Calculated properties

At the HSE06 level, calcium metavanadate in No. 31 shows a total spin moment of 0.00 μB per formula unit.
According to r2SCAN, KTaW$_{2}$O$_{9}$ in No. 156 has a magnetic moment of 0.00 μB/formula unit.
At the r2SCAN level, PbMnPa$_{2}$O$_{8}$ in No. 65 shows a net magnetic moment of 0.00 μB/formula unit.
According to LDA, manganese metavanadate in No. 12 has a magnetic moment of 4.99 μB/formula unit.
At the PBEsol level, SrMgRuSi2 in P4/nmm shows a total magnetic moment of 0.00 μB/formula unit.
At the r²SCAN+rVV10 level, TiF$_{6}$ in No. 12 shows a net magnetic moment of 2.00 μB per formula unit.
At the HSE12s level, Fe$_{3}$MnPtNi$_{7}$ in No. 47 (remark: doubtful: the cell isn't fully relaxed; another spin order may be lower) shows a magnetic moment of 21.30 μB/formula unit.
According to HSEsol, BaBeS2 in I-42d has a magnetic moment of 0.00 μB/formula unit.
According to PBE, Li$_{4}$Mg$_{2}$GaAl in No. 115 has a total magnetic moment of 0.00 μB/formula unit.
At the r²SCAN+rVV10 level, Ag2CuPO4 in P-1 (remark: the magnetic order is undecided) shows a total magnetic moment per formula unit of 0.89 μB.
According to r2SCAN, La3ZnGe2 in Pnma has a magnetic moment of 1.03 μB per formula unit.
At the r2SCAN level, LaNi$_{3}$B$_{2}$ in No. 191 shows a total spin moment of 0.00 μB per formula unit.
At the r²SCAN+rVV10 level, BaWC2 in P1 (remark: the magnetic order is undecided) shows a magnetic moment of 0.02 μB per formula unit.
According to r2SCAN, Ti$_{3}$Co$_{3}$GeSi$_{2}$ in No. 189 (remark: another spin order may be lower) has a net magnetic moment of 1.31 μB/formula unit.
According to PBEsol, CeRuAsO in No. 129 has a net moment of 0.63 μB/formula unit.
According to r2SCAN, La$_{3}$Ni$_{4}$ in No. 166 has a total spin moment per formula unit of 0.00 μB.
According to HSE06, Mg$_{6}$SiO$_{8}$ in No. 225 has a magnetic moment of 0.00 μB/formula unit.
At the r²SCAN+U level, vanadyl molybdate in No. 85 shows a magnetic moment of 0.00 μB per formula unit.
According to r²SCAN+rVV10, Au$_{2}$RuO$_{5}$ in No. 14 has a total spin moment of 0.00 μB per formula unit.
According to PBEsol+SOC, Ba2CrTaO6 in Fm-3m (remark: not the ground state) has a total magnetic moment of 3.00 μB per formula unit.
At the PBE level, XeKr in No. 225 shows a magnetic moment of 0.00 μB per formula unit.
At the r2SCAN level, Ta4Ru in R-3m shows a total magnetic moment of 0.00 μB per formula unit.
According to r²SCAN+U, Fe$_{2}$Pd(P$_{2}$O$_{7}$)$_{2}$ in No. 14 has a total spin moment of 0.00 μB/formula unit.
According to PBE, Li$_{6}$Zn$_{2}$Si in No. 164 has a net moment per formula unit of 0.00 μB.